When Ba5 Sn3(0 0 1) (I4/mcm, no. 140) (a half-occupied layer of Sn termination above 2 Ba) is calculated with DFT-r2SCAN, the isotropic surface stress f (tensile positive) is -0.2 N/m.

We ran r2SCAN+rVV10 on Ca2 Se3 Sn1(0 1 1) (Immm, no. 71) (a half-occupied layer of Sn termination above Se, from the bulk band edges) and found that its surface EA is 3.07 eV.

When Ac(OH)3 (P63/m) is calculated with r2SCAN + spin-orbit coupling, the SOC-induced valence-band spin splitting is 0.00 meV, the coefficient α of the SOC-induced valence-band spin splitting is 0.00 eV Å, the spin-splitting energy ΔE (CB) is 0.00 meV and the conduction-band spin-splitting constant α is 0.00 eV Å.

When Ca2 Cs2 F7 Tl1 (I4/mmm, no. 139) is calculated with DFT-r2SCAN, the in-plane (ab) electron effective mass is 0.55 m0.

We ran SCAN on MoTaC2 (P63/mmc) (on the lattice of MoVC2) and found that its average DOS within approximately ±0.2 eV of the Fermi level is 0.425 states/eV per atom.

We ran r2SCAN+rVV10 on melt-quenched amorphous Zn0.58Sn0.3Ga0.12O1.36 (remark: a learned potential made the glass) and found that its mass density is 5.92 g cm⁻³.

When AuCrS4 (P2/m) is calculated with DFT-r2SCAN (remark: may be too low, without LO-TO splitting), the maximum phonon wavenumber is 459 cm^-1.

When NaErO2 (R-3m) (at 300 K) is calculated with DFT-r2SCAN, the median group velocity v_g of the heat carriers in the direction of maximum thermal conductivity is 2.6 km/s and the median phonon lifetime (heat-carrying modes, κ_max direction) is 8.5 ps.

We ran DFT-r2SCAN on Cd1 Mg1 S2 (Pna2_1, no. 33) and found that its E_hull is 11 meV atom⁻¹, its energy of cohesion is 3.40 eV atom⁻¹ and its ρ is 3.48 g cm⁻³.

We ran DFT-r2SCAN on a dilute B atom occupying a Ge lattice site in Co1 Ge1 Mn1 (Pnma, no. 62) and found that its solution enthalpy at the solid solubility limit is 1.00 eV, its ΔV on adding the solute is -10.6 Å³ per solute atom and its impurity magnetic moment is -0.2 μ_B.

We ran r2SCAN+rVV10 on Ba4SiP4 (P-43n) (remark: without LO-TO splitting) and found that its maximum zone-center phonon frequency (no LO-TO splitting) is 416 cm^-1.

When Cs1 Cu1 S3 (C2/c, no. 15) is calculated with r2SCAN+rVV10 shifted to the HSE06 gap, the calculated optical absorption onset relative to E_g is 0.28 eV, the photon energy at which the direct absorption coefficient reaches 10 μm⁻¹ is 2.66 eV, the direct absorption coefficient at 589 nm is 0.30 per μm and the ideal solar conversion efficiency of a 0.5 micron thick PV cell without phonon-assisted absorption is 16.5 %.

When Al2 Fe1 Pd1 Pt2 Ti2 (P-4m2, no. 115) is calculated with DFT-r2SCAN, the net magnetization is 0.00 μB/atom.

When Zr2IrSi2 (P4/mbm) is calculated with DFT-r2SCAN, the unscreened Drude plasma energy is 2.29 eV, the smallest principal value of unscreened ħω_p is 1.74 eV, the lowest plasmon energy is 19.32 eV, the solar-weighted absorptance of an optically thick sample is 51 %, the luminous transmittance of a 10 nm thick film is 19 % and the width of the hyperbolic region is 0.10 eV.

When Mn3 Ni3 O16 Te2 (Cm, no. 8) is calculated with r2SCAN+U, the band gap pressure coefficient is 3.5 meV/GPa, the calculated hydrostatic deformation potential of the gap (dE_g/dlnV) is -0.45 eV, the calculated direct-gap volume deformation potential a_V is -2.45 eV, the log-log slope of magnetic moment versus volume is 0.61 and the bulk modulus (K) is 128 GPa.

We ran DFT-HSE06 on Ir2 Te4 Zn1 (Fd-3m, no. 227) and found that its calculated minimum vertical gap between the valence and conduction bands is 1.40 eV, its calculated band gap with SOC is 0.69 eV and its calculated smallest direct gap including spin–orbit coupling (SOC) is 1.12 eV.